Calculations on Ga3AlAs2Sb2 [Cmm2] with PET-OMAD-S (machine-learned potential) yield a softest optical mode frequency at q = 0 (negative if unstable) of 60.72 1/cm, a κ_l,avg (300 K) of 20.41 W/(m·K) and a mean κ_lat of the monoisotopic crystal at T = 300 K of 20.70 W/(m·K). Calculations on Zr4InGa [P4/mcc] with r²SCAN yield an Im ε_inter at ħω = 3 eV of 10 and an Im ε_inter at ħω = 5 eV of 9.2. Calculations on Ca3CuAu [C2/m] with r²SCAN yield a nearest-neighbour Cu–Cu distance of 2.47 angstrom, a first-neighbor distance r(Ca–Cu) of 2.83 angstrom and a first-neighbor distance r(Ca–Au) of 3.03 angstrom. Calculations on Ni7Mn [Fm-3m] with r²SCAN yield a principal EFG component V_zz at the Mn site of 0.00 ×10²¹ V/m². With PET-MAD-S 1.6+D3(BJ) (machine-learned potential), we obtain for ZrSe2I2 [C2/m] a softest optical mode frequency at q = 0 (negative if unstable) of 44.12 1/cm. Calculations on a Mg (0001)/HfS2 (0001) Schottky contact with r2SCAN+rVV10 with HSE06 band edges (remark: this method failed a lab check: a barrier's change between two metals on one substrate) yield a Schottky barrier Φ_n of 0.236 eV and a Schottky barrier Φ_p of 1.61 eV. With HSE06 + spin-orbit coupling, we obtain for Ge/Zn0.8125Mg0.1875S0.875Te0.125 on GaAs(110) a valence-band offset (Ge minus Zn0.8125Mg0.1875S0.875Te0.125) of 1.684 eV, a computed E_g(Ge) of 0.711 eV and a computed E_g(Zn0.8125Mg0.1875S0.875Te0.125) of 2.463 eV. With PBEsol+DMFT, we obtain for PdMn5 [Pmmm] a computed E_gap of 0.0 eV.